{"compound": "TlAgMnI4", "space_group": "I-4", "method": "r²SCAN+U+rVV10", "magnetic moment [μB/formula unit]": 0.00}
{"compound": "CoPd3", "space_group": "P4/mmm", "method": "rSCAN", "net magnetic moment [μB/formula unit]": 3.09}
{"compound": "Be(OH)F", "space_group": "Cc", "method": "PBEsol", "magnetic moment [μB/formula unit]": 0.00}
{"compound": "Heusler Ni2VSn", "space_group": "Fm-3m", "method": "HSE06+D3", "remark": "in its own antiferromagnetic order", "total magnetic moment [μB per formula unit]": 0.00}
{"compound": "B2 PdZn", "space_group": "Pm-3m", "method": "r2SCAN", "magnetic moment per formula unit [μB]": 0.00}
{"compound": "Y6CoBi2", "space_group": "P-62m", "method": "revTPSS", "magnetic moment [μB per formula unit]": 0.00}
{"compound": "CaAu2", "space_group": "P6/mmm", "method": "r2SCAN", "net magnetisation per formula unit [Bohr magnetons]": 0.00}
{"compound": "Tm2MgS4 thiospinel", "method": "PBE", "remark": "4f moments left out", "net magnetisation per formula unit [Bohr magnetons]": 0.00}